First-principles data

Formula; Space group; Functional; Wavenumber of the most intense Raman band [cm⁻¹]; Area % of the strongest Raman peak; Raman scattering efficiency of the most intense mode [×10⁻⁹ per cm per sr]; Raman efficiency summed over all modes [×10⁻⁹ per cm per sr]; Directionally averaged high-frequency permittivity
tetragonal Ag2Ba2F2SeTe; P4mm, No. 99; r²SCAN; 70; 44; 550; 1200; 5.37
monoclinic GeLi2O4Zn; Pc, No. 7; r²SCAN; 746; 40; 82; 200; 3.09
hexagonal GeNaS7Sm3; P63, No. 173; r²SCAN; 364; 42; 1200; 3000; 6.54
orthorhombic O6WY2; P212121, No. 19; r²SCAN; 832; 30; 270; 910; 4.30
ZrW2O8; Pmn21; r²SCAN; 792; 15; 130; 850; 3.31
monoclinic Ga4O7Sr; C2/c, No. 15; r²SCAN; 513; 35; 64; 180; 3.11
tetragonal GeP4SnZn2; I-4, No. 82; r²SCAN; 316; 48; 5000; 10000; 10.56
tetragonal Ba4C2CuNaO10; I-42m, No. 121; r²SCAN; 618; 36; 220; 600; 3.50
triclinic As2CO5; P1, No. 1; r2SCAN+rVV10 and r2SCAN; 575; 26; 200; 760; 3.28
BaGa2Se4; I422; r2SCAN+rVV10 and r2SCAN; 205; 51; 2700; 5200; 5.56
rhombohedral Li2O6TeZr; R3, No. 146; r²SCAN; 810; 24; 160; 680; 3.97
monoclinic Bi14O36Se5; C2, No. 5; r²SCAN; 818; 9; 210; 2200; 4.87